Compound  Symmetry  Functional  Result
monoclinic NaCr(SO4)2  C2/m, #12  r2SCAN+U  cell volume V (24 atoms) 289.0 Å³
GaAl2N3  I-4m2  r²SCAN  cell volume V (Z = 2) 128.9 Å³
monoclinic Nb2O3(CO3)2  C2/m, #12  HSEsol  volume of the conventional unit cell 350.2 Å³; number of formula units Z 2
orthorhombic KCo2S3  Cmcm, #63  r²SCAN  conventional cell volume 531.4 Å³; number of atoms in the cell 24